Simulation summary

We ran r²SCAN on Dy5Si2B8 in P4/mbm and found that its unit cell volume (Z = 2) is 422.1 Å³.

We ran r²SCAN on Mn2FeGe in F-43m, cubic and found that its volume of the unit cell is 206.1 Å³ and its number of formula units Z is 4.

We ran r²SCAN on VWIr2 in Cmmm, orthorhombic and found that its unit cell volume (8 atoms) is 114.6 Å³.

We ran LDA on Ga6O in R-3m and found that its cell volume V (hexagonal axes) is 848.5 Å³ and its number of formula units Z is 6.

When bcc Mg is calculated with PET-OMat-S (machine-learned potential), the cell volume V (2 atoms) is 45.29 Å³.

When TaBSe in R-3m, rhombohedral is calculated with r²SCAN, the conventional cell volume (hexagonal axes) is 280.4 Å³ and the number of formula units Z is 6.

We ran r²SCAN on PdIr3GeSi3 in R3, rhombohedral and found that its volume of the unit cell (hexagonal axes, 24 atoms) is 330.8 Å³.

We ran r²SCAN on stannite Cu2HgSiTe4 in I-42m and found that its unit cell volume (Z = 2) is 448.1 Å³.

When K2Ni3S4 in Fddd, orthorhombic is calculated with PBE, the cell volume is 1562 Å³ and the number of atoms in the cell is 72.

We ran PET-OMat-S (machine-learned potential) on Pb3Hg5S8 in P3m1, trigonal and found that its unit cell volume is 482.8 Å³, its number of formula units Z is 1 and its volume per atom is 30.18 Å³.

We ran r²SCAN on Mg6FeRu3 in R32, rhombohedral and found that its unit cell volume (hexagonal axes, 60 atoms) is 990.0 Å³.

We ran r²SCAN on TiNb4Mo5 in P4/mmm, tetragonal and found that its conventional cell volume is 164.9 Å³ and its number of atoms in the cell is 10.

When LaOAt in P4/nmm, tetragonal is calculated with r2SCAN+D3(BJ), the unit cell volume is 166.7 Å³ and the number of formula units Z is 2.

When AlSbSiO6 in P321, trigonal is calculated with r2SCAN+rVV10, the unit cell volume (27 atoms) is 246.8 Å³.

We ran PBEsol on V5Pd in Cmmm, orthorhombic and found that its volume of the unit cell is 157.8 Å³, its number of atoms in the cell is 12 and its volume per atom is 13.15 Å³.

When Sn3O4 in P2_1/c, monoclinic is calculated with r2SCAN+rVV10, the unit cell volume is 226.0 Å³ and the number of formula units Z is 2.

When MgMnO3 in Cmcm, orthorhombic is calculated with LDA+U (remark: not the ground state), the volume of the conventional unit cell (20 atoms) is 263.6 Å³ and the volume per atom is 13.18 Å³.

We ran r2SCAN+rVV10 on Sn4Se4Br in I4/m, tetragonal and found that its cell volume (18 atoms) is 517.5 Å³.

When Pd2Al3Ge4 in I4/mmm, tetragonal is calculated with PBEsol, the volume of the unit cell (Z = 2) is 293.4 Å³.

We ran LC-ωPBE+SOC on Cs4Mg2SnSi in Amm2, orthorhombic and found that its unit cell volume is 705.2 Å³ and its number of formula units Z is 2.

When HfSnO4 in Pmma is calculated with r²SCAN, the unit cell volume is 243.8 Å³ and the number of formula units Z is 2.

When MgGeN2 in Cm is calculated with vdW-DF2, the unit cell volume is 202.7 Å³, the number of atoms in the cell is 16 and the volume per atom is 12.67 Å³.

When USn3 in P4/mmm, tetragonal is calculated with PBEsol, the volume of the unit cell (4 atoms) is 94.41 Å³.

When Ba2SnSb2 in C2/m, monoclinic is calculated with PBEsol, the conventional cell volume is 345.8 Å³, the number of atoms in the cell is 10 and the volume per atom is 34.58 Å³.

When ordered In0.5Ga0.5N in P-4m2, tetragonal is calculated with PET-OMat-S (machine-learned potential), the cell volume V (4 atoms) is 55.24 Å³.

We ran MACE-MPA-0 (machine-learned potential) on Ta2V2AlSn in C2/m, monoclinic and found that its cell volume V is 201.0 Å³ and its number of atoms in the cell is 12.

We ran MEAM (force field) on CrNi3 in P-6m2, hexagonal and found that its cell volume (4 atoms) is 44.83 Å³.

When Zr2Cd in I4/mmm is calculated with r²SCAN, the unit cell volume (6 atoms) is 132.9 Å³.

When FeNi5Zn4 in P4/mmm, tetragonal is calculated with r²SCAN, the unit cell volume is 115.5 Å³, the number of formula units Z is 1 and the volume per atom is 11.55 Å³.

We ran SevenNet-l3i5 (machine-learned potential) on YSc2InN4 in I-4m2, tetragonal and found that its unit cell volume is 205.0 Å³, its number of atoms in the cell is 16 and its volume per atom is 12.81 Å³.

When SrCaPd2N2 in Pmmm, orthorhombic is calculated with r2SCAN+rVV10, the unit-cell volume is 103.7 Å³ and the number of formula units Z is 1.

We ran r²SCAN on Mg2TaN3 in C2/c, monoclinic and found that its unit cell volume (24 atoms) is 293.9 Å³.